According to r2SCAN meta-GGA, Ti2Ni2Cu2Al9 (P3m1) has a unit cell volume of 231.2 Å³ and a number of formula units Z of 1.
According to r2SCAN meta-GGA, MgGeP2 (Pna21) has a cell volume V of 354.2 Å³ and a number of formula units Z of 4.
According to GGA-PBEsol, Au2HgGeS2Te2 (C2) has a unit cell volume (Z = 2) of 437.6 Å³.
At the GGA-PBEsol level, NpAlGa (P3m1) shows a cell volume of 215.1 Å³ and a number of atoms in the cell of 12.
According to BEEF-vdW, Ga13C2 (R-3m) has a unit cell volume (hexagonal axes, 45 atoms) of 930.0 Å³.
At the TM level, K2SeCl2Br4 (I4/m) shows a unit cell volume of 521.1 Å³ and a number of atoms in the cell of 18.
At the r2SCAN+U level, CrNbO4 (I41md) shows a unit-cell volume (Z = 4) of 261.6 Å³.
According to r2SCAN meta-GGA, LiMn2Rh5Sb2 (R3m) has a cell volume V (hexagonal axes, Z = 3) of 445.5 Å³ and a volume per atom of 14.85 Å³.
At the r2SCAN meta-GGA level, Ca2TlIO6 (R3) shows a volume of the conventional unit cell (hexagonal axes, 30 atoms) of 464.6 Å³.
According to DFT-LDA, Ba2SrSnO (P4/mmm) has a unit cell volume (Z = 1) of 143.5 Å³.
At the r2SCAN+rVV10 level, K2Nb3Cl9 (C2/m) shows a cell volume of 1390 Å³ and a number of atoms in the cell of 56.
At the PET-MAD-S 1.6 (machine-learned potential) level, LuYOsCu (F-43m) shows a volume of the unit cell of 308.6 Å³ and a number of formula units Z of 4.
According to r2SCAN+U, La2CoTcO6 (P21/c) has a unit-cell volume (20 atoms) of 253.4 Å³.
According to r2SCAN-L, Ti2PdSb3 (P-4m2) has a unit cell volume (Z = 1) of 122.9 Å³.
According to BEEF-vdW, Ag2Ga2STe3 (P3m1) has a cell volume V of 236.9 Å³, a number of formula units Z of 1 and a volume per atom of 29.61 Å³.
At the r2SCAN meta-GGA level, Cs2PrNpO6 (Fm-3m) shows a volume of the unit cell of 713.2 Å³ and a number of atoms in the cell of 40.
According to r2SCAN meta-GGA, Ti8Bi2Sb (C2/m) has a volume of the conventional unit cell (Z = 2) of 414.3 Å³.
According to r2SCAN meta-GGA, ScMnH4 (P4/mmm) has a conventional cell volume (Z = 1) of 48.96 Å³.
According to r2SCAN meta-GGA, Ba4AgF10 (R-3m) has a cell volume V (hexagonal axes, Z = 3) of 830.7 Å³.
At the r2SCAN+rVV10 level, Ba2Ni2SnSbGe4 (Amm2) shows a cell volume of 437.3 Å³ and a number of atoms in the cell of 20.
According to PBE+D3(BJ), In2SSeTe (R3m) has a unit cell volume (hexagonal axes, 15 atoms) of 382.4 Å³.
At the PET-OMat-S+D3(BJ) (machine-learned potential) level, C22H12Te4 (P-1) shows a volume of the unit cell (Z = 2) of 946.5 Å³ and a volume per atom of 12.45 Å³.
At the PET-OMat-S+D3(BJ) (machine-learned potential) level, CaSnO3 (Cmcm) shows a volume of the conventional unit cell of 247.6 Å³ and a number of atoms in the cell of 20.
According to r2SCAN+rVV10, Ca2TeAt2 (P-3m1) has a unit cell volume of 193.0 Å³ and a number of formula units Z of 1.
According to vdW-DF, CuBr2 (P-3m1) has a volume of the conventional unit cell of 76.23 Å³ and a number of formula units Z of 1.
At the MACE-MPA-0+D3(BJ) (machine-learned potential) level, Ba2In2O5 (Ima2) shows a conventional cell volume (36 atoms) of 627.0 Å³.
According to GGA-PBE, DyFeO3 orthoferrite has a conventional cell volume (Z = 4) of 228.2 Å³.
At the GGA-PBEsol level, Hf4AuZnN2 (P-6m2) shows a volume of the unit cell of 123.2 Å³ and a number of formula units Z of 1.
According to r2SCAN meta-GGA, Al3SbS4Se2 (Cm) has a unit cell volume (Z = 2) of 526.7 Å³.
At the r2SCAN+rVV10 level, Cs2TeCl (C2/m) shows a volume of the unit cell (Z = 4) of 749.0 Å³.
At the PET-MAD-S 1.6 (machine-learned potential) level, Ga2Au2Sn (P3m1) shows a unit cell volume (Z = 1) of 106.5 Å³.
According to GGA-PBEsol, NbW2RuC4 (Cmm2) has a conventional cell volume of 164.7 Å³, a number of atoms in the cell of 16 and a volume per atom of 10.30 Å³.